Calculated properties

According to HSE06 + SOC, MgS0.9375Te0.0625/GaAs on GaAs(110) has a hole barrier from the first layer into the second of -1.841 eV, a computed first layer's gap of 3.644 eV and a computed second layer's gap of 1.304 eV.